Simulation summary

SG4 gives InAlTe2 (space group I4/mcm) a unit cell volume of 449.2 Å³, a number of formula units Z of 4 and a volume per atom of 28.08 Å³. r2SCAN predicts that Zr2SbN2 (space group P63/mmc) has a unit cell volume (10 atoms) of 168.9 Å³ and a volume per atom of 16.89 Å³. SevenNet-0 (machine-learned potential) gives NbGe2 (space group I4/mmm) a volume of the unit cell of 101.2 Å³ and a number of atoms in the cell of 6. WC gives In3GaTe2Se2 (space group F222) a unit cell volume of 910.2 Å³, a number of atoms in the cell of 32 and a volume per atom of 28.44 Å³.